Sc4CoAs (P4/mcc); r2SCAN; site magnetic moment (max.) 1.04 μB; net magnetization 0.00 T; absolute value of the spin polarization at EF 0.00 %
monoclinic CsI6In2Rb (Cm, #8), on the lattice of CsRbIn2Br6; PBEsol (remark: without LO-TO splitting); top zone-centre optical mode 208 1/cm
melt-quenched amorphous In0.38Zn0.34Hf0.28O1.47; r2SCAN+rVV10 (remark: a learned potential made the glass); harmonic vibrational heat capacity per unit mass at 500 K 0.403 J/g·K; harmonic vibrational heat capacity per unit mass at 600 K 0.414 J/g·K
orthorhombic AlO6Y3 (Cmc21, #36), at 600 K; r2SCAN; upper cut-off frequency enclosing 50% of the integrated spectral thermal conductivity κ(ω) for 100 nm grains 78 1/cm; upper cut-off frequency enclosing 90% of the integrated spectral thermal conductivity κ(ω) for 100 nm grains 328 1/cm
orthorhombic AlO4RbSi (Pna21, #33), F substitutional on O (F_O), site 4a at 0.01 0.41 0.52; r2SCAN with HSE06 band edges; FWHM at 300 K of the luminescence from hole capture by a centre of charge 0 1.11 eV
orthorhombic Ca3SeTe2 (Immm, #71); r2SCAN+rVV10; stiffness coefficient c11 83.8 GPa; stiffness coefficient c12 15.6 GPa; stiffness coefficient c13 36.0 GPa; stiffness coefficient c22 102 GPa; stiffness coefficient c23 15.7 GPa; stiffness coefficient c33 83.6 GPa
Hf2Sn2S3Se5 (P3m1), neutral Hf interstitial, 36-atom cell, from the pure elements; PET-OMat-S+D3(BJ) (machine-learned potential); formation energy E_f -2.7 eV
V4InAlN2 (P-6m2); r2SCAN; Al quadrupolar coupling magnitude 13.8 MHz; highest NQR transition frequency for Al 4.13 MHz; main component Vzz of the EFG tensor at N 0.27 ×10²¹ V/m²; electric field gradient asymmetry η at the nitrogen nucleus 0.47; N quadrupolar coupling magnitude 0.135 MHz; highest NQR transition frequency for N 0.117 MHz
trigonal CaIr2O6 (P-31m, #162); r2SCAN; Ca RMS displacement per axis at 298 K 0.086 Å; Ir RMS displacement per axis at 298 K 0.069 Å; O RMS displacement per axis at 298 K 0.089 Å
cubic CuPt2Se4 (Fd-3m, #227); r2SCAN; imaginary part of the interband dielectric function at 0.5 eV 22; imaginary part of the interband dielectric function at 0.75 eV 13; imaginary part of the interband dielectric function at 1 eV 4.9; imaginary part of the interband dielectric function at 1.25 eV 8.9; imaginary part of the interband dielectric function at 1.5 eV 12; imaginary part of the interband dielectric function at 2 eV 14
tetragonal K4S10U3 (I4mm, #107); HSE06; calculated bandgap 0.2 eV
Rb4K2BiSb (P-6m2); r2SCAN+rVV10; volume 47 Å3/atom